Task: estimate the r2SCAN result for Cr2PtN (No. 59).
Answer: Vzz(N) -1.30 ×10²¹ V/m², N quadrupolar asymmetry parameter ηQ 0.35, unsigned quadrupole coupling constant (QCC) of N 0.645 MHz and max. NQR freq. (N) 0.539 MHz

Q: What does r2SCAN give for Pr3Si2O8Cl (C2/c)?
A: The Vzz(Si) is -1.64 ×10²¹ V/m², the Si quadrupolar asymmetry parameter ηQ is 0.42, the Vzz(Cl) is -3.62 ×10²¹ V/m², the Cl quadrupolar asymmetry parameter ηQ is 0.26, the unsigned quadrupole coupling constant (QCC) of Cl is 7.14 MHz and the max. NQR freq. (Cl) is 3.61 MHz.

Q: What does r2SCAN give for ordered W0.5Mo0.5CoP2 (No. 187)?
A: The Vzz(Co) is -0.08 ×10²¹ V/m², the Co quadrupolar asymmetry parameter ηQ is 0.00, the unsigned quadrupole coupling constant (QCC) of Co is 0.831 MHz and the max. NQR freq. (Co) is 0.178 MHz.

Task: estimate the r²SCAN+rVV10 result for AgMoBrCl6 (No. 1).
Answer: Vzz(Br) 19.8 ×10²¹ V/m², Br quadrupolar asymmetry parameter ηQ 0.83, unsigned quadrupole coupling constant (QCC) of Br 148 MHz and max. NQR freq. (Br) 82.1 MHz

Q: What does r2SCAN give for LaYGaAl (No. 38)?
A: The Vzz(La) is 1.51 ×10²¹ V/m², the La quadrupolar asymmetry parameter ηQ is 0.23, the unsigned quadrupole coupling constant (QCC) of La is 7.54 MHz, the max. NQR freq. (La) is 1.61 MHz, the Vzz(Y) is -1.99 ×10²¹ V/m² and the Y quadrupolar asymmetry parameter ηQ is 0.37.

Task: estimate the r²SCAN+rVV10 result for CdSb2H4F16 (P-1).
Answer: Vzz(Cd) -5.14 ×10²¹ V/m², Cd quadrupolar asymmetry parameter ηQ 0.55, Vzz(Sb) -9.82 ×10²¹ V/m², Sb quadrupolar asymmetry parameter ηQ 0.68, unsigned quadrupole coupling constant (QCC) of Sb 129 MHz and max. NQR freq. (Sb) 36.0 MHz

Q: What does r2SCAN give for Na3PSe3S (R3c)?
A: The Vzz(Na) is -0.85 ×10²¹ V/m², the Na quadrupolar asymmetry parameter ηQ is 0.27, the unsigned quadrupole coupling constant (QCC) of Na is 2.14 MHz, the max. NQR freq. (Na) is 1.08 MHz, the Vzz(P) is -0.98 ×10²¹ V/m² and the P quadrupolar asymmetry parameter ηQ is 0.00.

Q: What does r²SCAN+rVV10 give for La6Bi2AsTe3 (No. 12)?
A: The Vzz(Bi) is 3.64 ×10²¹ V/m², the Bi quadrupolar asymmetry parameter ηQ is 0.14, the unsigned quadrupole coupling constant (QCC) of Bi is 37.1 MHz, the max. NQR freq. (Bi) is 6.18 MHz, the Vzz(As) is -1.34 ×10²¹ V/m² and the As quadrupolar asymmetry parameter ηQ is 0.62.